[r2SCAN+U] cubic Ba2NiPuO6 (space group Fm-3m): hole effective density of states (Nv) at room temperature = 5.5e+19 cm⁻³, energy offset ΔE to the next same-spin valence band = 1.01 eV, absolute VBM↑–VBM↓ separation = 1.37 eV
[r2SCAN+rVV10] C11H16Cu3N6OS3 (space group P-1): hole effective density of states (Nv) at room temperature = 4.2e+20 cm⁻³, energy offset ΔE to the next same-spin valence band = 0.29 eV
[r2SCAN+U] monoclinic CsNa2MoF6 (space group P21/c): hole effective density of states (Nv) at room temperature = 1.4e+21 cm⁻³, energy offset ΔE to the next same-spin valence band = 0.00 eV
[r2SCAN+U] monoclinic SrCoPuO5 (space group C2/c): hole effective density of states (Nv) at room temperature = 9e+20 cm⁻³, energy offset ΔE to the next same-spin valence band = 0.00 eV, absolute VBM↑–VBM↓ separation = 0.23 eV
[r2SCAN+rVV10] rhombohedral NpBrClF (space group R3m): hole effective density of states (Nv) at room temperature = 1.1e+21 cm⁻³, energy offset ΔE to the next same-spin valence band = 0.00 eV, absolute VBM↑–VBM↓ separation = 2.12 eV
[r2SCAN+U+rVV10] CsCaTiCl6 (space group C2): hole effective density of states (Nv) at room temperature = 3.6e+20 cm⁻³, energy offset ΔE to the next same-spin valence band = 1.82 eV, absolute VBM↑–VBM↓ separation = 1.90 eV
[r2SCAN] Cs2Cu(SeO4)2·4H2O (space group P21/c): hole effective density of states (Nv) at room temperature = 8.7e+20 cm⁻³, energy offset ΔE to the next same-spin valence band = 0.00 eV, absolute VBM↑–VBM↓ separation = 0.41 eV
[r2SCAN+U+rVV10] monoclinic NaCaTiCl6 (space group C2/c): hole effective density of states (Nv) at room temperature = 3.3e+20 cm⁻³, energy offset ΔE to the next same-spin valence band = 0.00 eV, absolute VBM↑–VBM↓ separation = 1.60 eV
[r2SCAN+U] triclinic AgNi2F6 (space group P-1): hole effective density of states (Nv) at room temperature = 1.6e+20 cm⁻³, energy offset ΔE to the next same-spin valence band = 0.08 eV, absolute VBM↑–VBM↓ separation = 0.21 eV
[r2SCAN] rhombohedral Ga3Cm(BO3)4 (space group R32): hole effective density of states (Nv) at room temperature = 3.8e+20 cm⁻³, energy offset ΔE to the next same-spin valence band = 0.06 eV, absolute VBM↑–VBM↓ separation = 0.23 eV
[r2SCAN] monoclinic K3Ag2Zr4F23 (space group P21/c): hole effective density of states (Nv) at room temperature = 1.1e+21 cm⁻³, energy offset ΔE to the next same-spin valence band = 0.00 eV, absolute VBM↑–VBM↓ separation = 0.04 eV
[r2SCAN+U] triclinic FeCr2TiO6 (space group P1): hole effective density of states (Nv) at room temperature = 1.4e+21 cm⁻³, energy offset ΔE to the next same-spin valence band = 0.99 eV, absolute VBM↑–VBM↓ separation = 1.22 eV
[r2SCAN+U+rVV10] triclinic TlMnSn2Cl8 (space group P-1): hole effective density of states (Nv) at room temperature = 3.4e+19 cm⁻³, energy offset ΔE to the next same-spin valence band = 0.30 eV, absolute VBM↑–VBM↓ separation = 0.00 eV
[r2SCAN] Ra2YbNbO6 (space group Fm-3m): hole effective density of states (Nv) at room temperature = 1.3e+20 cm⁻³, energy offset ΔE to the next same-spin valence band = 0.00 eV, absolute VBM↑–VBM↓ separation = 0.33 eV
[r2SCAN+U] triclinic CoSb(PO4)2 (space group P-1): hole effective density of states (Nv) at room temperature = 9.8e+20 cm⁻³, energy offset ΔE to the next same-spin valence band = 0.00 eV, absolute VBM↑–VBM↓ separation = 0.00 eV
[r2SCAN+U] rhombohedral Cs2U3MoO12 (space group R-3m): hole effective density of states (Nv) at room temperature = 4.1e+19 cm⁻³, energy offset ΔE to the next same-spin valence band = 0.00 eV, absolute VBM↑–VBM↓ separation = 1.51 eV